Crystal & Symmetry & Method & Volume of the conventional unit cell [Å³] & Number of atoms in the cell \\
\hline
CaZn intermetallic & #221 & DFT (PBE) & 49.94 & 2 \\